DFT results

CoInS₃Ti [P2₁/m, #11], (101̄)-oriented surface, In-terminated, with S beneath by r2SCAN => shift of the outer In atoms toward the vacuum, relative to the slab midplane -0.15 Å
F₂Ge₂O₃ [P1̄, #2], (011̄)-oriented surface, terminated by F (out of OF₂), with a half-occupied layer of Ge, OF (out of OF₂) and O beneath by r2SCAN => shift of the outer F atoms toward the vacuum, relative to the slab midplane 0.61 Å
CrGe₃La [P6₃/mmc, #194], (101̄0)-oriented surface, Ge-terminated, with La beneath by r2SCAN => shift of the outer Ge atoms toward the vacuum, relative to the slab midplane 0.02 Å
Y3CoO6 [Cmc21], (110) surface, ending in O over Y by r2SCAN+U => shift of the outer O atoms toward the vacuum, relative to the slab midplane -0.18 Å
PbFCl-type PrOCl [P4/nmm], (001) surface, ending in Cl over Pr by r2SCAN => shift of the outer Cl atoms toward the vacuum, relative to the slab midplane 0.07 Å
K₃LiSi₄ [Pnma, #62], (101)-oriented surface, terminated by 2 K, with K beneath by r2SCAN => shift of the outer K atoms toward the vacuum, relative to the slab midplane -0.52 Å
La6SiSe2S3 [C2/m], (100) surface, ending in La2SeS over La2SiS by r2SCAN+rVV10 => shift of the outer La atoms toward the vacuum, relative to the slab midplane -0.11 Å, shift of the outer S atoms toward the vacuum, relative to the slab midplane 0.04 Å, shift of the outer Se atoms toward the vacuum, relative to the slab midplane 0.13 Å
BiCaCuSe₃ [P2₁/m, #11], (100)-oriented surface, Cu-terminated, with Se beneath by r2SCAN+rVV10 => shift of the outer Cu atoms toward the vacuum, relative to the slab midplane -0.22 Å
Ge₄Sr₃Zn₄ [Immm, #71], (114)-oriented surface, Ge-terminated, with Ge and SrZn beneath by r2SCAN => shift of the outer Ge atoms toward the vacuum, relative to the slab midplane -0.07 Å
Cs₂I₆Po [Fm3̄m, #225], (111)-oriented surface, CsI₃-terminated, with Po beneath by r2SCAN+rVV10 => shift of the outer Cs atoms toward the vacuum, relative to the slab midplane -0.34 Å, shift of the outer I atoms toward the vacuum, relative to the slab midplane 0.02 Å
GdRh2 [Fd-3m], (100) surface, ending in half a plane of Rh over Gd by r2SCAN => shift of the outer Rh atoms toward the vacuum, relative to the slab midplane -0.20 Å
N₆WZr₃ [Cmc2₁, #36], (110)-oriented surface, N-terminated, with ZrN beneath by r2SCAN => shift of the outer N atoms toward the vacuum, relative to the slab midplane -0.11 Å
As₃Ba [C2/m, #12], (100)-oriented surface, As-terminated, with 2 As beneath by r2SCAN+rVV10 => shift of the outer As atoms toward the vacuum, relative to the slab midplane -0.57 Å
MoO₄Zn [P2/c, #13], (010)-oriented surface, terminated by 2 O, with Zn beneath by r2SCAN => shift of the outer O atoms toward the vacuum, relative to the slab midplane 0.03 Å
CuGaHf [P6₃/mmc, #194], (101̄0)-oriented surface, CuGa-terminated, with 2 Hf beneath by r2SCAN => shift of the outer Cu atoms toward the vacuum, relative to the slab midplane -0.03 Å, shift of the outer Ga atoms toward the vacuum, relative to the slab midplane 0.07 Å
Al₁₄Mg₁₃ [Im3̄m, #229], (211)-oriented surface, Al-terminated, with Mg₂Al₂ beneath by r2SCAN => shift of the outer Al atoms toward the vacuum, relative to the slab midplane -0.81 Å
AgAl₃As₂Te₂ [P4̄m2, #115], (001)-oriented surface, terminated by a half-occupied layer of Ag, with Te beneath by r2SCAN+rVV10 => shift of the outer Ag atoms toward the vacuum, relative to the slab midplane -1.14 Å
Gd₂O₅Ti [Pnma, #62], (001)-oriented surface, O-terminated, with Gd beneath by r2SCAN => shift of the outer O atoms toward the vacuum, relative to the slab midplane 0.02 Å
L12 Ir₃Zr [Pm3̄m, #221], (110)-oriented surface, terminated by a half-occupied layer of Ir, with ZrIr beneath by r2SCAN => shift of the outer Ir atoms toward the vacuum, relative to the slab midplane -0.18 Å
BaIn2Te2S2 [Cccm], (011) surface, ending in Te over S by r2SCAN+rVV10 => shift of the outer Te atoms toward the vacuum, relative to the slab midplane 0.22 Å
AgPd₂ [I4/mmm, #139], (101)-oriented surface, terminated by a half-occupied layer of Ag, with Pd beneath by r2SCAN => shift of the outer Ag atoms toward the vacuum, relative to the slab midplane -0.04 Å
G-phase Al₁₂Mn, (310)-oriented surface, Al-terminated, with 2 Al beneath by r2SCAN => shift of the outer Al atoms toward the vacuum, relative to the slab midplane -0.12 Å
Pd3(AsO4)2 [P-1], (001) surface, ending in O over PdO by r2SCAN => shift of the outer O atoms toward the vacuum, relative to the slab midplane 0.07 Å
Ba2SiS4 [Pnma], (101) surface, ending in 2 S over Ba and S by r2SCAN+rVV10 => shift of the outer S atoms toward the vacuum, relative to the slab midplane -0.03 Å
rhombohedral AgSbTe₂, (101̄1)-oriented surface, terminated by a half-occupied layer of Sb, with Te beneath by r2SCAN+rVV10 => shift of the outer Sb atoms toward the vacuum, relative to the slab midplane -0.24 Å
AgFe₂Mo₃O₁₂ [P1̄, #2], (100)-oriented surface, O-terminated, with O and Ag beneath by r2SCAN+U => shift of the outer O atoms toward the vacuum, relative to the slab midplane -0.07 Å
NpPd₃ [Pm3̄m, #221], (111)-oriented surface, NpPd₃-terminated, with NpPd₃ beneath by r2SCAN => shift of the outer Np atoms toward the vacuum, relative to the slab midplane 0.18 Å, shift of the outer Pd atoms toward the vacuum, relative to the slab midplane -0.07 Å
Mg₂RhZn [Cmcm, #63], (110)-oriented surface, terminated by a half-occupied layer of Zn, with Mg beneath by r2SCAN => shift of the outer Zn atoms toward the vacuum, relative to the slab midplane -0.17 Å
O₈SrTe₃ [P4₂/m, #84], (110)-oriented surface, terminated by a half-occupied layer of Sr, with O beneath by r2SCAN => shift of the outer Sr atoms toward the vacuum, relative to the slab midplane -0.57 Å
AlCo₂SbTa₂ [I4̄2d, #122], (110)-oriented surface, AlCo2SbTa2-terminated, with AlCo2SbTa2 beneath by r2SCAN => shift of the outer Co atoms toward the vacuum, relative to the slab midplane -0.15 Å, shift of the outer Ta atoms toward the vacuum, relative to the slab midplane -0.09 Å, shift of the outer Sb atoms toward the vacuum, relative to the slab midplane 0.29 Å, shift of the outer Al atoms toward the vacuum, relative to the slab midplane -0.14 Å
As₃Ca₆P [P2₁/c, #14], (001)-oriented surface, terminated by a half-occupied layer of Ca₂As₂, with 2 Ca, AsP, 2 Ca and Ca₂As₂ beneath by r2SCAN+rVV10 => shift of the outer As atoms toward the vacuum, relative to the slab midplane -0.42 Å, shift of the outer Ca atoms toward the vacuum, relative to the slab midplane -0.09 Å
Nd₂(C₂O₄)₃·6H₂O [P1̄, #2], (011̄)-oriented surface, terminated by a half-occupied layer of C₂H₄, with O beneath by r2SCAN+rVV10 => shift of the outer C atoms toward the vacuum, relative to the slab midplane 0.22 Å